DFT results

r²SCAN predicts that Rh3Dy2Ge5 (Ibam, #72) has a states at the Fermi level per eV per atom of its element (Dy 5d) of 0.47, a states at the Fermi level per eV per atom of its element (Rh 4d) of 0.58, a states at the Fermi level per eV per atom of its element (Ge 4s) of 0.044 and a states at the Fermi level per eV per atom of its element (Ge 4p) of 0.27.

r²SCAN predicts that CaOs2P2 (I4/mmm) has a states at the Fermi level per eV per atom of its element (Ca 3d) of 0.15, a states at the Fermi level per eV per atom of its element (Os 5d) of 0.30 and a states at the Fermi level per eV per atom of its element (P 3p) of 0.11.

r²SCAN gives Bi2Au3Mg8 (Cmmm, #65) a states at the Fermi level per eV per atom of its element (Au 5d) of 0.026, a states at the Fermi level per eV per atom of its element (Bi 6s) of 0.012 and a states at the Fermi level per eV per atom of its element (Bi 6p) of 0.29.

r²SCAN predicts that ZnAuPtPd (F-43m, #216) has a states at the Fermi level per eV per atom of its element (Pd 4d) of 0.24, a states at the Fermi level per eV per atom of its element (Pt 5d) of 0.23, a states at the Fermi level per eV per atom of its element (Au 5d) of 0.097 and a states at the Fermi level per eV per atom of its element (Zn 3d) of 0.006.

r²SCAN gives TiCrMnIr (F-43m) a states at the Fermi level per eV per atom of its element (Ti 3d) of 0.036, a states at the Fermi level per eV per atom of its element (Cr 3d) of 0.006, a states at the Fermi level per eV per atom of its element (Mn 3d) of 0.030 and a states at the Fermi level per eV per atom of its element (Ir 5d) of 0.003.

r²SCAN predicts that Zn2Au8Pt (C2/m, #12) has a states at the Fermi level per eV per atom of its element (Pt 5d) of 0.43, a states at the Fermi level per eV per atom of its element (Au 5d) of 0.093 and a states at the Fermi level per eV per atom of its element (Zn 3d) of 0.005.

r²SCAN predicts that AlMoSi (P3212, #153) has a states at the Fermi level per eV per atom of its element (Mo 4d) of 1.27, a states at the Fermi level per eV per atom of its element (Al 3p) of 0.15 and a states at the Fermi level per eV per atom of its element (Si 3p) of 0.11.

r²SCAN gives PtRh2Te2 (Ibam) a states at the Fermi level per eV per atom of its element (Pt 5d) of 0.21, a states at the Fermi level per eV per atom of its element (Rh 4d) of 0.40, a states at the Fermi level per eV per atom of its element (Te 5s) of 0.028 and a states at the Fermi level per eV per atom of its element (Te 5p) of 0.17.

r²SCAN gives TaNb12In3 (Pmmm) a states at the Fermi level per eV per atom of its element (Ta 5d) of 0.60, a states at the Fermi level per eV per atom of its element (Nb 4d) of 1.19, a states at the Fermi level per eV per atom of its element (In 5s) of 0.026 and a states at the Fermi level per eV per atom of its element (In 5p) of 0.29.

r²SCAN predicts that Al3Np (Pm-3m, #221) has a states at the Fermi level per eV per atom of its element (Np 6d) of 0.44, a states at the Fermi level per eV per atom of its element (Np 5f) of 0.82 and a states at the Fermi level per eV per atom of its element (Al 3p) of 0.17.

r²SCAN gives Pt2AgS4 (Fd-3m, #227) a states at the Fermi level per eV per atom of its element (Ag 4d) of 0.090, a states at the Fermi level per eV per atom of its element (Pt 5d) of 0.81 and a states at the Fermi level per eV per atom of its element (S 3p) of 0.52.

r²SCAN gives Sn3La10Te3 (P-62m, #189) a states at the Fermi level per eV per atom of its element (La 5d) of 0.84, a states at the Fermi level per eV per atom of its element (La 4f) of 0.079, a states at the Fermi level per eV per atom of its element (Sn 5s) of 0.006, a states at the Fermi level per eV per atom of its element (Sn 5p) of 0.15, a states at the Fermi level per eV per atom of its element (Te 5s) of 0.005 and a states at the Fermi level per eV per atom of its element (Te 5p) of 0.048.